Calculations on HRhS2 in Pmn21 (-2% biaxial strain in the (010) plane) with BEEF-vdW yield a lowest optical phonon at the zone centre (negative if imaginary) of 84.08 cm⁻¹.